DFT results

formula, symmetry, functional, remark, result
Fddd TiGe2(010) on R-3c Ga2O3(0001), -, r2SCAN+rVV10, this method failed a lab check: work of separation, ideal work of separation 1.11 J/m2
MgAg2Ga, Fm-3m, r2SCAN meta-GGA, -, V/N 17.0 Å³ per atom
Cs2NpO4(O2), Immm, r2SCAN meta-GGA, -, V/N 21.6 Å³ per atom
Ti2ZnIn, I4/mmm, r2SCAN meta-GGA, -, reflectance at a wavelength of 450 nm 50 %; reflectance at a wavelength of 550 nm 51 %; reflectance at a wavelength of 633 nm 50 %; reflectance at a wavelength of 650 nm 51 %